First-principles data

crystal; space group; method; unit-cell volume [Å³]; number of formula units Z
Ba3P6O6N8; P-3; HSE06 hybrid DFT; 302.4; 1